Simulation summary

1. Ga2Ni12FeSb (space group I4/mmm), (101) surface: DFT (r2SCAN) surface energy σ 2.0 J/m^2
2. WTa (space group Fd-3m), (100) surface, top layer WTa, then WTa: DFT (r2SCAN) surface energy σ 3.7 J/m^2
3. Cu2S (space group Cmcm), (130) surface: DFT (r2SCAN) surface energy σ 0.4 J/m^2
4. Zn2Ta3N (space group P4132), (001) surface, 6.9 Å film: SevenNet-0 (machine-learned potential) surface energy σ 2.2 J/m^2
5. Os2Zr4N (space group Fd-3m), (311) surface: DFT (r2SCAN) surface energy σ 2.4 J/m^2
6. Sn3Pd2Mg8 (space group Cmmm), (100) surface, 8.7 Å film: DFT (r2SCAN) surface energy σ 0.5 J/m^2
7. Ni2Yb4C5 (space group Pmm2), (111) surface: DFT (r2SCAN) surface energy σ 1.2 J/m^2
8. CuBaSbSe3 (space group P21/m), (010) surface, 8.2 Å film: DFT (r2SCAN) surface energy σ 0.3 J/m^2